{"compound": "trirutile-type Al₂TeO₆", "method": "DFT (r2SCAN)", "conduction-band effective mass [m_e]": 0.48}
{"compound": "CaGeAsBr3", "space_group": "P3m1", "method": "r²SCAN+rVV10", "conduction-band effective mass [m_e]": 0.15}